Simulation summary

PBEsol+DMFT gives Ta5Mo2 in R-3m a γ of 16.618 mJ/(mol K²). PBEsol+DMFT predicts that the (001) surface of MnAl2Ge in Cmcm (11.8 Å film) has a γ of 10.552 mJ/(mol K²). PBEsol+DMFT predicts that TaPd in R-3m has a γ of 4.622 mJ/(mol K²). PBEsol+DMFT gives a (11-20)-oriented film of BaRhTeO6 (slab thickness of about 8 Å, indexed in the ordered cell, O atoms nearest the surface replaced with S) a γ of 20.556 mJ/(mol K²). PBEsol+DMFT predicts that Ru7Ga3 in C2/m has a γ of 26.58 mJ/(mol K²). PBEsol+DMFT predicts that TaPdCuIn in F-43m has a γ of 4.212 mJ/(mol K²). PBEsol+DMFT predicts that CrNi5 in Cmmm has a γ of 44.502 mJ/(mol K²). PBEsol+DMFT predicts that YFe2GeSi in I4mm has a γ of 16.910 mJ/(mol K²). PBEsol+DMFT gives CaRhP in P6_3/mmc a γ of 4.626 mJ/(mol K²). PBEsol+DMFT predicts that Pt2NiSi in Fmmm has a γ of 3.308 mJ/(mol K²). PBEsol+DMFT predicts that Hf2Mn3Ir in R-3m (-2% biaxial strain in the (11-20) plane) (remark: not the ground state) has a γ of 102.54 mJ/(mol K²). PBEsol+DMFT gives the (110) surface of PtNiAl2 in Fm-3m (4.2 Å film) a γ of 7.988 mJ/(mol K²). PBEsol+DMFT gives Sc2FeIn in P4/mmm a γ of 4.608 mJ/(mol K²). PBEsol+DMFT gives MoAg in Pmma a γ of 5.126 mJ/(mol K²). PBEsol+DMFT gives Co2NiCu (100) in I-4m2 (film 5.3 angstroms in thickness) a γ of 128.12 mJ/(mol K²). PBEsol+DMFT predicts that MoAu2 in Cmcm has a γ of 7.614 mJ/(mol K²).